DFT results

Crystal; Symmetry; Functional; Resistivity times mean free path along worst axis [×10⁻¹⁶ Ω m²]
In6Sn5; C2/m; DFT (r2SCAN); 17.1